Computed values

Mg2ZrIr3 (Cmmm) | r2SCAN meta-GGA | electrons per atom (filled shells, Zr 4d): 3.1 | band centre from the Fermi level (filled shells, Zr 4d): -3.14 eV | electrons per atom (filled shells, Ir 5d): 8.3 | band centre from the Fermi level (filled shells, Ir 5d): -2.55 eV
triclinic Sr2MnMoO6 (P1) | r2SCAN+U | nearest neighbours (Mo–O): 1.86 Å | nearest neighbours (Mn–O): 1.90 Å | nearest neighbours (Sr–O): 2.51 Å